tetragonal NbRu<sub>5</sub>Si<sub>4</sub> (space group P4/mmm) by DFT (r2SCAN) → volume of the conventional unit cell (Z = 1) 130.0 Å³
monoclinic AgCo<sub>2</sub>Ni<sub>3</sub>Sn<sub>2</sub> (space group Pm) by PET-OMat-S (machine-learned potential) → volume of the conventional unit cell 111.2 Å³, number of atoms in the cell 8
hexagonal CuPZn (space group P-62m) by DFT-LDA → volume of the conventional unit cell (9 atoms) 120.6 Å³
rhombohedral Al<sub>2</sub>AsGa<sub>3</sub>P<sub>4</sub> (space group R3m) by PET-OMAD-S (machine-learned potential) → volume of the conventional unit cell (hexagonal axes) 622.0 Å³, number of formula units Z 3
orthorhombic BiO<sub>2</sub>TlXe (space group Cmcm) by r²SCAN+rVV10 → volume of the conventional unit cell 567.4 Å³, number of atoms in the cell 20, volume per atom 28.37 Å³
rhombohedral P<sub>2</sub>S<sub>8</sub>Sr<sub>3</sub> (space group R-3m) by r²SCAN+rVV10 → volume of the conventional unit cell (hexagonal axes) 902.8 Å³, number of formula units Z 3
rhombohedral CsF<sub>2</sub>Rb (space group R-3m) by r²SCAN+rVV10 → volume of the conventional unit cell (hexagonal axes) 287.8 Å³, number of formula units Z 3, volume per atom 23.98 Å³
Cs2PbSn2Te4 (space group C2/m) by SevenNet-l3i5 (machine-learned potential) → volume of the conventional unit cell (18 atoms) 754.9 Å³, volume per atom 41.94 Å³
cubic As<sub>6</sub>La<sub>4</sub>Rh<sub>7</sub> (space group Im-3m) by DFT (r2SCAN) → volume of the conventional unit cell (34 atoms) 640.9 Å³
YFe2Ga2C (space group P4/mmm) by PET-OMat-S (machine-learned potential) → volume of the conventional unit cell 82.11 Å³, number of atoms in the cell 6
TaWMoSi6 (space group Fmm2) by DFT (r2SCAN) → volume of the conventional unit cell (36 atoms) 495.6 Å³
monoclinic La<sub>6</sub>RhS<sub>2</sub>Se<sub>3</sub> (space group C2/m) by r²SCAN+rVV10 → volume of the conventional unit cell (24 atoms) 648.2 Å³, volume per atom 27.01 Å³
rhombohedral AlF<sub>6</sub>Ir (space group R-3) by DFT (r2SCAN) → volume of the conventional unit cell (hexagonal axes, Z = 3) 270.9 Å³
BiZnF5 (space group C2/c) by DFT (r2SCAN) → volume of the conventional unit cell 456.4 Å³, number of formula units Z 4
rhombohedral Al<sub>8</sub>CoMo<sub>2</sub>Pt (space group R3) by DFT (r2SCAN) → volume of the conventional unit cell (hexagonal axes, 36 atoms) 525.7 Å³, volume per atom 14.60 Å³
Mg2InN (space group R-3m) by SevenNet-l3i5 (machine-learned potential) → volume of the conventional unit cell (hexagonal axes) 210.4 Å³, number of atoms in the cell 12, volume per atom 17.53 Å³
Mn4O5(OH)3 (space group P-1) by r²SCAN+U → volume of the conventional unit cell 258.3 Å³, number of formula units Z 2
orthorhombic Ba<sub>2</sub>GeSbSe<sub>5</sub> (space group Cmc2<sub>1</sub>) by r²SCAN+rVV10 → volume of the conventional unit cell (36 atoms) 1062 Å³, volume per atom 29.49 Å³
Ta3NbC2Se4 (space group Cm) by HSE06+D3(BJ) → volume of the conventional unit cell (20 atoms) 324.3 Å³, volume per atom 16.22 Å³
tetragonal Mo<sub>4</sub>Nb<sub>2</sub>NiW (space group P4/mmm) by DFT (PBE) → volume of the conventional unit cell 126.8 Å³, number of formula units Z 1
tetragonal BaO<sub>6</sub>Ru<sub>2</sub>Sr (space group P4/mmm) by SevenNet-l3i5 (machine-learned potential) → volume of the conventional unit cell (10 atoms) 130.3 Å³
tetragonal Ga<sub>4</sub>N<sub>2</sub>PSb (space group I-42m) by DFT (r2SCAN) → volume of the conventional unit cell 274.5 Å³, number of formula units Z 2
monoclinic ErS<sub>2</sub> (space group P2<sub>1</sub>/c) by DFT (r2SCAN) → volume of the conventional unit cell (Z = 4) 235.0 Å³
orthorhombic vanadium(III) oxybromide (VOBr) (space group Pmmn) by r²SCAN+rVV10 → volume of the conventional unit cell 107.3 Å³, number of formula units Z 2
2H-LiS<sub>2</sub>Ta by SevenNet-0 (machine-learned potential) → volume of the conventional unit cell (8 atoms) 126.9 Å³
tetragonal AsLaPt<sub>2</sub>Sb (space group P4/nmm) by DFT (r2SCAN) → volume of the conventional unit cell (Z = 2) 213.8 Å³
Mo3ReS8 (space group P-6m2) by optB88-vdW → volume of the conventional unit cell 219.3 Å³, number of formula units Z 1
Ca2CdSO6 (space group R-3) by B1WC → volume of the conventional unit cell (hexagonal axes, 30 atoms) 327.8 Å³, volume per atom 10.93 Å³
tetragonal NaOs<sub>6</sub>Si<sub>6</sub>Sr<sub>2</sub>Y<sub>2</sub> (space group I4/mmm) by DFT (r2SCAN) → volume of the conventional unit cell 697.0 Å³, number of formula units Z 2
L10 CoPt (space group P4/mmm) by BEEF-vdW → volume of the conventional unit cell (Z = 1) 27.42 Å³
Nb2Mo2Se3S3 (space group Pm) by PET-OMat-S (machine-learned potential) → volume of the conventional unit cell 188.4 Å³, number of atoms in the cell 10
monoclinic NbS<sub>4</sub>W (space group P2/m) by GFN1-xTB (tight binding) → volume of the conventional unit cell (Z = 1) 97.90 Å³, volume per atom 16.32 Å³